DFT results

Within DFT (r2SCAN), tetragonal IrLa2MnN4 [No. 123] is found to have a cell volume V (8 atoms) of 110.7 Å³ and a volume per atom of 13.84 Å³.
Within vdW-DF2, HfSnSe4 [P-1] is found to have a cell volume V of 175.5 Å³, a number of formula units Z of 1 and a volume per atom of 29.25 Å³.